First-principles data

When C15 TaCr₂ is calculated with DFT (PBEsol), the volume of the conventional unit cell is 322.4 Å³, the number of atoms in the cell is 24 and the volume per atom is 13.44 Å³.
When InLuO3 (R32) is calculated with DFT (PBE), the volume of the conventional unit cell (hexagonal axes) is 411.9 Å³ and the number of atoms in the cell is 30.
When MgZnGaAl3O8 (R3m) is calculated with DFT (PBEsol), the volume of the conventional unit cell (hexagonal axes) is 408.6 Å³ and the number of atoms in the cell is 42.
When ε-AuSn₂ is calculated with r2SCAN meta-GGA, the volume of the conventional unit cell is 591.6 Å³ and the number of formula units Z is 8.